r²SCAN run on Sr₂Ir₂Al in No. 71 finished: ε_2^inter(3 eV) = 11, ε_2^inter(5 eV) = 4.8
r²SCAN run on Mg₃NiO₄ in No. 221, uniaxial strain ∥ [110]: -3% finished: magnetization M = 0.00 μB per atom